DFT results

compound	symmetry	functional	result
hexagonal ZrSiC$_{2}$	P6$_{3}$mc	PET-OMAD-S (machine-learned potential)	volume of the unit cell 105.9 Å³; number of atoms in the cell 8; volume per atom 13.24 Å³
RbCd4P2Bi	R-3m	r2SCAN meta-GGA	volume of the unit cell (hexagonal axes, Z = 3) 677.8 Å³; volume per atom 28.24 Å³
white tin (Sn)	-	MACE-MPA-0 (machine-learned potential)	volume of the unit cell 113.7 Å³; number of atoms in the cell 4
tetragonal Cu$_{3}$ScY$_{2}$	P4/mmm	MACE-MPA-0 (machine-learned potential)	volume of the unit cell (Z = 1) 119.9 Å³